{"compound": "Ga₂Ni₃Mn", "space_group": "P3̄m1", "method": "HSE12", "remark": "doubtful", "unit cell volume (Z = 1) [Å³]": 75.29}
{"compound": "NbMgO₃", "space_group": "P1̄", "method": "DFT-r2SCAN", "cell volume V [Å³]": 110.8, "number of formula units Z": 2}
{"compound": "Mg4Cu3Au", "space_group": "P4/mmm", "method": "DFT-r2SCAN", "unit cell volume (8 atoms) [Å³]": 126.2}
{"compound": "La₃CS₂", "space_group": "C2/c", "method": "DFT-r2SCAN", "cell volume (Z = 4) [Å³]": 585.1}
{"compound": "CuCaSrN", "space_group": "Cmcm", "method": "DFT-PBEsol", "unit cell volume [Å³]": 330.5, "number of formula units Z": 4}
{"compound": "Ga₃AlCd₄As₄S₄", "space_group": "R3m", "method": "DFT-HSE06", "cell volume V (hexagonal axes) [Å³]": 1154, "number of formula units Z": 3}
{"compound": "Cd5ZnS2Se4", "space_group": "P31m", "method": "DFT-r2SCAN", "volume of the unit cell (Z = 1) [Å³]": 319.7}
{"compound": "Tl2CrMnCl6", "space_group": "P4/mmm", "method": "PET-OMat-S (machine-learned potential)", "unit cell volume [Å³]": 253.9, "number of atoms in the cell": 10}
{"compound": "Ag2CdSnSe2Te2", "space_group": "Fmm2", "method": "DFT-r2SCAN", "conventional cell volume [Å³]": 989.0, "number of atoms in the cell": 32}
{"compound": "ordered Sn₀.₅Ge₀.₅", "space_group": "I4̄m2", "method": "PET-MAD-S 1.6 (machine-learned potential)", "unit cell volume (4 atoms) [Å³]": 93.55}
{"compound": "Ni₂Fe₂O₉Se₂", "space_group": "P321", "method": "r²SCAN+U+rVV10", "unit cell volume (15 atoms) [Å³]": 178.9}
{"compound": "Sr3CdO4", "space_group": "Pm-3m", "method": "optB88-vdW", "cell volume V [Å³]": 131.6, "number of formula units Z": 1, "volume per atom [Å³]": 16.45}
{"compound": "AlIn₃P₃As", "space_group": "R3m", "method": "DFT-r2SCAN", "volume of the conventional unit cell (hexagonal axes, 24 atoms) [Å³]": 598.5, "volume per atom [Å³]": 24.94}
{"compound": "WCrSr₂O₆", "space_group": "Fm3̄m", "method": "PET-OMat-S (machine-learned potential)", "cell volume V [Å³]": 511.0, "number of formula units Z": 4}
{"compound": "NaZn2GaTe4", "space_group": "I-42m", "method": "r²SCAN+rVV10", "conventional cell volume [Å³]": 491.2, "number of formula units Z": 2}
{"compound": "InRe₂Hf₃", "space_group": "P4/mmm", "method": "DFT-r2SCAN", "cell volume (6 atoms) [Å³]": 113.2, "volume per atom [Å³]": 18.87}
{"compound": "GeB39As37Te", "space_group": "P3", "method": "DFT-HSE06", "unit cell volume (78 atoms) [Å³]": 1069}
{"compound": "CuBa₄O₄", "space_group": "P4/nmm", "method": "DFT-r2SCAN", "conventional cell volume (Z = 8) [Å³]": 1464}
{"compound": "Rh₄ZrHf₃", "space_group": "R3̄m", "method": "DFT-r2SCAN", "cell volume (hexagonal axes) [Å³]": 418.6, "number of formula units Z": 3}
{"compound": "VTi₄C₂N₃", "space_group": "R3m", "method": "DFT-r2SCAN", "unit cell volume (hexagonal axes, 30 atoms) [Å³]": 286.9}
{"compound": "Nb₃Sc", "space_group": "P2/m", "method": "DFT-PBEsol", "unit-cell volume [Å³]": 73.39, "number of atoms in the cell": 4}
{"compound": "Ir₂VNb", "space_group": "P4/mmm", "method": "DFT-r2SCAN", "unit cell volume [Å³]": 59.29, "number of formula units Z": 1}
{"compound": "In₃B₂NAs₄", "space_group": "R3m", "method": "DFT-r2SCAN", "unit cell volume (hexagonal axes, Z = 3) [Å³]": 587.0}
{"compound": "InNaSe₂", "space_group": "R3̄m", "method": "PET-OMAD-S (machine-learned potential)", "unit-cell volume (hexagonal axes) [Å³]": 286.0, "number of formula units Z": 3, "volume per atom [Å³]": 23.83}
{"compound": "Heusler FeRu₂Si", "method": "DFT-PBE", "remark": "doubtful", "volume of the unit cell [Å³]": 205.6, "number of formula units Z": 4}
{"compound": "ZrInCl₄F", "space_group": "C2/m", "method": "r²SCAN+rVV10", "conventional cell volume (Z = 4) [Å³]": 801.6}
{"compound": "GaIn₂P₂As", "space_group": "Cm", "method": "PET-OMAD-S (machine-learned potential)", "conventional cell volume [Å³]": 586.7, "number of formula units Z": 4}
{"compound": "Tl₂CaSe₂O₈", "space_group": "R3̄m", "method": "HISS+SOC", "cell volume (hexagonal axes, Z = 3) [Å³]": 636.5}
{"compound": "HAsO2", "space_group": "Pca21", "method": "r²SCAN+D4", "volume of the unit cell [Å³]": 218.4, "number of formula units Z": 4}
{"compound": "AuIr₃Y₄", "space_group": "P4/mmm", "method": "DFT-PBEsol", "conventional cell volume [Å³]": 160.9, "number of atoms in the cell": 8}
{"compound": "Cd₂MgSSe₂", "space_group": "P3m1", "method": "PBE0", "cell volume V (6 atoms) [Å³]": 127.2}
{"compound": "VNdO₄", "space_group": "I4₁/amd", "method": "DFT-r2SCAN", "unit cell volume (24 atoms) [Å³]": 349.0}